cesium bismuth chloride CsBiCl6 in R-3, #148 by vdW-DF3-opt2 -> total magnetic moment per atom 0.00 Bohr magnetons per atom
Ra2LuSbO6 in Fm-3m, #225 by DFT-r2SCAN -> E_f -2.87 eV/atom
Mg8PbSi3 in Pm-3m by DFT-PBEsol -> E_f -0.12 eV/atom
PON in I212121 by optB86b-vdW -> volumetric mass density 2.75 g/cm³, energy above the lowest-energy combination of other phases -54 meV per atom
KIrTe2S6 in P-3, #147 by DFT-r2SCAN -> volumetric mass density 3.72 g/cm³, cohesive energy (E_coh) 3.42 eV/atom
Mg6Al6As8S15 in P2/m, #10 by DFT-HSE06 -> calculated electronic band gap 1.49 eV
MgCd(BF4)F3 in P-3, #147 by r2SCAN+rVV10 -> volume per atom 12.7 A^3/atom
calcium beryllium phosphide Ca2BeP2 in Pmmn, #59 by DFT-r2SCAN -> volume per atom 20.5 A^3/atom